DFT results

At the r²SCAN level, Hf2RhAl3 (No. 194) shows a net moment of 1.45 μB/formula unit.

According to r²SCAN+rVV10, RbHfON (No. 129) has a total magnetic moment per formula unit of 0.00 μB.